Simulation summary

r²SCAN+rVV10 predicts that RbScGeS3 (P21/m) has a calculated direct band gap of 1.46 eV.

hybrid DFT (HSE06) predicts that orthorhombic Y2GeO5 (yttrium oxyorthogermanate) (Pnma) has a calculated direct band gap of 5.79 eV and a calculated Eg^SOC of 5.41 eV.

hybrid DFT (HSE06) gives RbNp2SbS8 (Cm) a calculated direct band gap of 1.94 eV.

hybrid DFT (HSE06) predicts that orthorhombic SbSe3Sr (P212121) has a calculated direct band gap of 1.02 eV.

In experiments on Bi4GeTe7 (P-3m1), the band gap is 0.21 eV (electrical resistivity). BEEF-vdW gives trigonal Bi4GeTe7 (P-3m1) a calculated direct band gap of 0.71 eV.

hybrid DFT (HSE06) gives CsRb2GeF7 (P4/mbm) a calculated direct band gap of 6.75 eV and a calculated Eg^SOC of 6.75 eV.

hybrid DFT (HSE06) predicts that monoclinic B2BaS4 (Cc) has a calculated direct band gap of 3.69 eV and a calculated Eg^SOC of 3.59 eV.

GW (G₀W₀@r²SCAN) gives novgorodovaite (Ca2(C2O4)Cl2·2H2O) a calculated direct band gap of 7.38 eV, a quasiparticle weight at the valence band maximum of 0.81 and a QP renormalization factor Z_CBM of 0.82.

hybrid DFT (HSE06) predicts that rhombohedral Cs6H6Si43 (R32) has a calculated direct band gap of 0.64 eV.

hybrid DFT (HSE06) gives monoclinic SnC2O4 (tin(II) oxalate) (C2/c) a calculated direct band gap of 3.85 eV and a calculated Eg^SOC of 3.83 eV.

hybrid DFT (HSE06) predicts that trigonal N2ThZn (P3m1) has a calculated direct band gap of 3.20 eV, a calculated Eg^SOC of 2.43 eV, a D_calc of 8.70 g cm⁻³ and an E_compound − E_competing phases of 91 meV atom⁻¹.

hybrid DFT (HSE06) gives Mn2GeCl6 (C2/m) a calculated direct band gap of 4.37 eV.